First-principles data

Task: estimate the TPSS result for CaCr2PAs (space group I4mm) (remark: another spin order may be lower).
Answer: total magnetic moment per formula unit 2.92 μB

Q: What does r²SCAN give for LaThN2I (space group Cmcm)?
A: The magnetic moment is 0.00 μB per formula unit.

Task: estimate the r²SCAN result for ScCu₂GeSi (space group P4/nmm).
Answer: total spin moment 0.00 μB per formula unit

Task: estimate the LDA result for WAl₂NbCo₈ (space group P3m1) (remark: another spin order may be lower).
Answer: magnetic moment 1.63 μB/formula unit